Simulation summary

We ran strained cells' stresses (r2SCAN+rVV10) on ordered Sn<sub>0.5</sub>Ge<sub>0.5</sub>P<sub>2</sub> (Pnma) (temperature: 300, bands: hse06, carriers: holes, doping: 19) and found that its longitudinal elastic stiffness given to AMSET is 53 GPa.
When rhombohedral CsGeCl3 (R3m) (temperature: 300, carriers: holes, doping: 18) is calculated with strained cells' stresses (r2SCAN+rVV10), the longitudinal elastic stiffness given to AMSET is 27 GPa.
When spinel Hf<sub>3</sub>N<sub>4</sub> (temperature: 300, bands: hse06, carriers: electrons, doping: 19) is calculated with strained cells' stresses (r2SCAN), the longitudinal elastic stiffness given to AMSET is 367 GPa.
We ran strained cells' stresses (r2SCAN+rVV10) on LuCuCd<sub>2</sub>Se<sub>4</sub> (P3m1) (temperature: 300, carriers: electrons, doping: 19) and found that its longitudinal elastic stiffness given to AMSET is 85 GPa.